Computed values

Calculations on orthorhombic Cd$_{2}$Sn$_{2}$STe$_{3}$ [Pmmm] with PET-MAD-S 1.6 (machine-learned potential) yield a unit-cell volume of 225.9 Å³ and a number of atoms in the cell of 8. Calculations on Ba5In4Te4S7 [Imm2] with r2SCAN yield a unit-cell volume of 1304 Å³ and a number of atoms in the cell of 40.